Formula	Space group	Case	Method	Remark	Result	experiment
Ti$_3$Si$_4$	Cmcm, no. 63	-	DFT (r2SCAN)	-	E$_f$ -0.6 eV per atom	-
Hf$_4$PtGe	P4/mcc, no. 124	-	DFT (r2SCAN)	-	computed E$_g$ (with SOC) 0.00 eV	-
Mg$_3$Al$_{14}$O$_{24}$	Cm, no. 8	V$_{\mathrm{O}}$ defect, 2a site, fractional coordinates 0.27, 0, 0.63, growth limit where the defect forms most readily	r2SCAN with HSE06 band edges	further charges may be stable	formation energy in the +2 charge state with the Fermi level at the valence band maximum -5.31 eV; formation energy in the +1 charge state with the Fermi level at the valence band maximum -2.42 eV; formation energy in the 0 charge state with the Fermi level at the valence band maximum 1.39 eV	-
CdIn$_2$Se$_4$ (cadmium indium selenide)	I$\bar{4}$2m, no. 121	-	r2SCAN+rVV10	-	average Bader volume of Cd 21.9 Å³; average Bader volume of In 20.9 Å³; average Bader volume of Se 33.7 Å³	-
Cu$_3$NbTeSe$_3$	R3m, no. 160	-	DFT (r2SCAN)	-	Cu RMS displacement per axis at 298 K 0.119 angstrom; Nb RMS displacement per axis at 298 K 0.082 angstrom; Te RMS displacement per axis at 298 K 0.101 angstrom; Se RMS displacement per axis at 298 K 0.101 angstrom	-
Sc$_2$RhGa$_2$	C2/m, no. 12	-	DFT (r2SCAN)	-	shear modulus 31.4 GPa; Young's modulus of elasticity 85.5 GPa; lateral contraction ratio ν 0.36; density 6.03 g/cm³; bulk modulus 103 GPa; universal anisotropy factor A$_U$ 5.1	-
La4Sn2O	I4/mmm	-	DFT (r2SCAN)	-	elastic modulus c$_{11}$ 122 GPa; elastic modulus c$_{12}$ 42.0 GPa; elastic modulus c$_{13}$ 39.8 GPa; elastic modulus c$_{33}$ 83.6 GPa; elastic modulus c$_{44}$ 23.8 GPa; elastic modulus c$_{66}$ 40.4 GPa	-
Sr$_4$SnS$_5$	I4, no. 79	-	r2SCAN and r2SCAN+rVV10	-	maximum polar-mode LO frequency ω$_{LO}$ 290 1/cm	-
Y$_2$IrPdC	P4/mmm, no. 123	-	DFT (r2SCAN)	-	product of resistivity and electron mean free path along the least favourable axis 22.7 ×10⁻¹⁶ Ω m²	-
Fe$_2$Rh$_3$Si	Cmmm, no. 65	-	DFT (r2SCAN)	-	density 9.48 g/cm³	-
RbTl(SO$_4$)$_2$	R32, no. 155	-	hybrid DFT (HSE06)	-	high-frequency dielectric constant 2.73; refractive index (RI) 1.65; birefringence δ 0.016; below-bandgap Fresnel reflectance 0.061; electronic contribution to the polarizability 15.7 Å³ per formula unit	-
(101)-oriented BaVSi$_2$O$_7$ surface	I4/m, no. 87	O termination above O and V	r2SCAN+U	-	μ$_{loc}$ (topmost V atoms) 0.70 Bohr magnetons	-
CsCl-type cesium iodide	Pm$\bar{3}$m, no. 221	-	BEEF-vdW	-	shear modulus (isotropic average) 5.47 GPa; E$_{iso}$ 13.6 GPa; effective isotropic Poisson ratio 0.248; C$_{11}$ 19.8 GPa; C$_{12}$ 3.6 GPa; C$_{13}$ 3.6 GPa	shear modulus = 7.37 GPa (CsCl type, 286 K, Hill average of single-crystal elastic constants, ultrasonic pulse), Young's modulus = 18 GPa (cubic, polycrystal, 293 K), Poisson's ratio = 0.26 (CsCl type), C11 = 24.6 GPa (B2, single crystal, 298 K), C12 = 6.61 GPa (CsCl type, single crystal, 298 K)
AgRhSe$_2$	R3m, no. 160	-	TASK	-	computed band gap 0.4 eV	-
Ba$_2$ScPd$_4$Sn$_3$	P$\bar{4}$m2, no. 115	-	DFT (r2SCAN)	-	width of the hyperbolic region 0.00 eV; mean ε2 over 800–2500 nm (interband only, no Drude term) 32	-
C$_{15}$H$_7$BBr$_4$F$_2$N$_2$	C2/c, no. 15	-	r2SCAN+rVV10	-	electron DOS mass m$_{de}$ 6.6 m_0; 300 K effective density of conduction-band states N$_C$ 4.2e+20 per cm³; energy separation to the next conduction band 0.00 eV; effective mass of holes 16 m_0; density of states effective mass of holes 11 m_0; effective density of states in the valence band at room temperature 9.8e+20 per cm³	-